First-principles data

| compound | space group | functional | remark | net magnetic moment per formula unit [μB] |
|---|---|---|---|---|
| Ra2CeAg5S6 | C2/m | r²SCAN | - | 0.00 |
| monoclinic strontium orthosilicate | - | HSE | - | 0.00 |
| Rb2MgMn2ZnAs4 | C222 | r²SCAN | - | 8.0 |
| YCr4Mn4Fe4 | I4/mmm | GGA-PBE | another spin order may be lower | 4.15 |
| Ti3CuAu2 | Pmma | GGA-PBEsol | the magnetic order is undecided | 0.00 |
| Pd3Ga5Si | Imm2 | r²SCAN | - | 0.00 |
| Ca2CuRuO6 | P2_1/c | r²SCAN | - | 1.0 |
| Pt3AgSn4 | P6_3/mmc | r²SCAN | - | 0.00 |